crystal; space group; case; theory; result
tetragonal Cd₂Hg₂MgTe₅(001); I-4m2; a half layer of Hg termination above Te and Hg, from the bulk band edges; r2SCAN+rVV10; surface electron affinity (EA) 4.47 eV
hexagonal FeZr₆Si₂; P-62m; -; r2SCAN + spin-orbit coupling; spin magnetisation 0.17 T
CaPt3P; P4/nmm; -; PBEsol + spin-orbit coupling; ρ(300 K) 68.0 μΩ-cm
cubic PbIrZrLi; F-43m; -; MS2; mean atomic volume 17.2 Å³/atom
InTaS2; P-6m2; -; r²SCAN; "D_calc 7.14 g/cm³; energy relative to competing phases -36 meV per atom; crystal binding energy relative to isolated atoms 5.07 eV per atom; N(EF) 0.34 per eV per atom"
cubic CuScMg₂; F-43m; -; r2SCAN+SOC; formation energy -0.07 eV per atom
cubic europium titanate (EuTiO₃); Pm-3m; -; r²SCAN; first-stage gravimetric Mg uptake capacity 4.9 %
NiCu2Zn; I4/mmm; spin-orbit: if heavy; r²SCAN; electrical resistivity of a square nanowire 8 nm wide at 300 K (r2SCAN, with any SOC correction) 11.9 μΩ-cm